monoclinic gallium(III) oxide, N replacing O complexed with Sn replacing Ga (N_{O}–Sn_{Ga}) by HSE06 (remark: shallow levels aren't counted) -> highest charge state in which the defect is stable 2 e, lower limit of the stable charge-state range 0 e
hexagonal boron nitride, Al replacing B (Al_{B}) by HSE06 (remark: shallow levels aren't counted) -> highest charge state in which the defect is stable 0 e